Simulation summary

r²SCAN predicts that Y3Mg3Pt2Ga (P-62m) has a hull distance of 58 meV per atom, an atomization energy per atom of 4.34 eV/atom, a N(EF) of 0.73 per eV per atom, a Sommerfeld parameter γ from the bare DOS at EF of 15.48 mJ/(mol K²), a ρ_calc of 6.82 g/cm^3 and a formation energy per atom including spin-orbit coupling of -0.806 eV/atom. r²SCAN predicts that HoHg2 (P6/mmm) has a hull distance of 17 meV per atom, a N(EF) of 0.50 per eV per atom, a Sommerfeld parameter γ from the bare DOS at EF of 3.57 mJ/(mol K²), a ρ_calc of 13.42 g/cm^3, a total magnetic moment without the 4f contribution of 0.20 μB per formula unit and a formation energy per atom including spin-orbit coupling of -0.508 eV/atom. r²SCAN gives LaPd6In (P4/mmm) a hull distance of 19 meV per atom, an atomization energy per atom of 4.51 eV/atom, a N(EF) of 0.36 per eV per atom, a Sommerfeld parameter γ from the bare DOS at EF of 6.72 mJ/(mol K²) and a ρ_calc of 10.7 g/cm^3. r²SCAN gives Pd4Ga3 (R-3) a hull distance of 42 meV per atom, an atomization energy per atom of 4.17 eV/atom, a N(EF) of 0.31 per eV per atom, a Sommerfeld parameter γ from the bare DOS at EF of 5.18 mJ/(mol K²) and a ρ_calc of 10.13 g/cm^3. r²SCAN gives La2Ir4ZnSn3 (P-4m2) a hull distance of 30 meV per atom, an atomization energy per atom of 5.39 eV/atom, a N(EF) of 0.64 per eV per atom, a Sommerfeld parameter γ from the bare DOS at EF of 15.1 mJ/(mol K²), a ρ_calc of 11.49 g/cm^3 and a formation energy per atom including spin-orbit coupling of -0.619 eV/atom. r²SCAN gives Sc2HfN3 (P-3m1) a hull distance of 13 meV per atom, an atomization energy per atom of 6.95 eV/atom, a N(EF) of 0.17 per eV per atom, a Sommerfeld parameter γ from the bare DOS at EF of 2.46 mJ/(mol K²), a ρ_calc of 7.52 g/cm^3 and a formation energy per atom including spin-orbit coupling of -2.149 eV/atom. r²SCAN gives NbNi6Zn (P4/mmm) a hull distance of 0.0 meV per atom, an atomization energy per atom of 4.71 eV/atom, a N(EF) of 0.51 per eV per atom, a Sommerfeld parameter γ from the bare DOS at EF of 9.68 mJ/(mol K²) and a ρ_calc of 9.23 g/cm^3. r²SCAN gives ScB12C2 (Imma) a hull distance of 5 meV per atom, an atomization energy per atom of 6.50 eV/atom, a N(EF) of 0.07 per eV per atom, a Sommerfeld parameter γ from the bare DOS at EF of 2.4 mJ/(mol K²) and a ρ_calc of 3.02 g/cm^3. r²SCAN gives Ca7Si3N2 (P2/m) a hull distance of 80 meV per atom, an atomization energy per atom of 3.91 eV/atom, a N(EF) of 0.18 per eV per atom, a Sommerfeld parameter γ from the bare DOS at EF of 5.0 mJ/(mol K²) and a ρ_calc of 2.46 g/cm^3. r²SCAN predicts that CaPd3Sb2 (C2/m) has a hull distance of 38 meV per atom, an atomization energy per atom of 3.95 eV/atom, a N(EF) of 0.41 per eV per atom, a Sommerfeld parameter γ from the bare DOS at EF of 5.82 mJ/(mol K²), a ρ_calc of 8.26 g/cm^3 and a formation energy per atom including spin-orbit coupling of -0.699 eV/atom. r²SCAN gives La2Pt4Sb3As (P-4m2) a hull distance of 54 meV per atom, an atomization energy per atom of 5.10 eV/atom, a N(EF) of 0.30 per eV per atom, a Sommerfeld parameter γ from the bare DOS at EF of 7.1 mJ/(mol K²), a ρ_calc of 11.18 g/cm^3 and a formation energy per atom including spin-orbit coupling of -0.961 eV/atom. r2SCAN+rVV10 predicts that CuS2 (Pa-3) has a hull distance of 0.0 meV per atom, an atomization energy per atom of 3.64 eV/atom, a N(EF) of 0.48 per eV per atom, a Sommerfeld parameter γ from the bare DOS at EF of 3.39 mJ/(mol K²) and a ρ_calc of 4.44 g/cm^3. Experiment gives CuS2 (Pa-3) a density of 4.24 g/cm³ (pyrite type). r²SCAN predicts that LiNb10O18 (P21/c) has a hull distance of 32 meV per atom, an atomization energy per atom of 6.70 eV/atom, a N(EF) of 0.23 per eV per atom, a Sommerfeld parameter γ from the bare DOS at EF of 15.7 mJ/(mol K²) and a ρ_calc of 5.71 g/cm^3. r²SCAN gives Tm2FeC4 (Ibam) a hull distance of 0.0 meV per atom, a N(EF) of 0.02 per eV per atom, a Sommerfeld parameter γ from the bare DOS at EF of 0.35 mJ/(mol K²), a ρ_calc of 8.55 g/cm^3 and a total magnetic moment without the 4f contribution of 0.00 μB per formula unit. r²SCAN gives LuNiGe2 (Cmcm) a hull distance of 27 meV per atom, an atomization energy per atom of 4.82 eV/atom, a N(EF) of 0.35 per eV per atom, a Sommerfeld parameter γ from the bare DOS at EF of 3.32 mJ/(mol K²) and a ρ_calc of 9.30 g/cm^3. r²SCAN gives Cu3Au8Zn2 (Cmmm) a hull distance of 63 meV per atom, an atomization energy per atom of 3.28 eV/atom, a N(EF) of 0.25 per eV per atom, a Sommerfeld parameter γ from the bare DOS at EF of 7.5 mJ/(mol K²), a ρ_calc of 14.11 g/cm^3 and a formation energy per atom including spin-orbit coupling of -0.063 eV/atom. r²SCAN gives La2MgIr4P3 (P-4m2) a hull distance of 73 meV per atom, an atomization energy per atom of 5.82 eV/atom, a N(EF) of 0.33 per eV per atom, a Sommerfeld parameter γ from the bare DOS at EF of 7.8 mJ/(mol K²), a ρ_calc of 11.04 g/cm^3 and a formation energy per atom including spin-orbit coupling of -0.983 eV/atom. r²SCAN gives La3Rh9B2As (P-3m1) a hull distance of 43 meV per atom, an atomization energy per atom of 5.78 eV/atom, a N(EF) of 0.40 per eV per atom, a Sommerfeld parameter γ from the bare DOS at EF of 14.1 mJ/(mol K²) and a ρ_calc of 9.57 g/cm^3. r²SCAN predicts that Y2Cr2C3 (C2/m) has a hull distance of 29 meV per atom, an atomization energy per atom of 5.75 eV/atom, a N(EF) of 0.38 per eV per atom, a Sommerfeld parameter γ from the bare DOS at EF of 6.23 mJ/(mol K²) and a ρ_calc of 5.51 g/cm^3. r²SCAN predicts that Au7Zn2Al2 (Imm2) has a hull distance of 37 meV per atom, an atomization energy per atom of 3.33 eV/atom, a N(EF) of 0.23 per eV per atom, a Sommerfeld parameter γ from the bare DOS at EF of 6.1 mJ/(mol K²), a ρ_calc of 14.24 g/cm^3 and a formation energy per atom including spin-orbit coupling of -0.241 eV/atom. r²SCAN predicts that Ca2SnSbN (P4/mmm) has a hull distance of 123 meV per atom, an atomization energy per atom of 3.72 eV/atom, a N(EF) of 0.21 per eV per atom, a Sommerfeld parameter γ from the bare DOS at EF of 2.50 mJ/(mol K²), a ρ_calc of 4.96 g/cm^3 and a formation energy per atom including spin-orbit coupling of -0.762 eV/atom. r²SCAN gives Sc8CP3Te3 (R-3m) a hull distance of 90 meV per atom, an atomization energy per atom of 5.10 eV/atom, a N(EF) of 0.78 per eV per atom, a Sommerfeld parameter γ from the bare DOS at EF of 27.5 mJ/(mol K²), a ρ_calc of 4.19 g/cm^3 and a formation energy per atom including spin-orbit coupling of -1.314 eV/atom. r²SCAN predicts that YScMg2Ag4 (R-3m) has a hull distance of 4 meV per atom, an atomization energy per atom of 3.16 eV/atom, a N(EF) of 0.63 per eV per atom, a Sommerfeld parameter γ from the bare DOS at EF of 12.00 mJ/(mol K²) and a ρ_calc of 6.37 g/cm^3. r²SCAN gives NdAg2Si2 (I4/mmm) a hull distance of 0.0 meV per atom, a N(EF) of 0.21 per eV per atom, a Sommerfeld parameter γ from the bare DOS at EF of 2.50 mJ/(mol K²) and a ρ_calc of 7.23 g/cm^3.